Computed values

[r2SCAN meta-GGA] tetragonal Ag2HgGeS4 in I-42m, #121, (001) face, outermost layer a half layer of Ag, subsurface 2 S, from the bulk band edges: surface ionization potential = 5.26 eV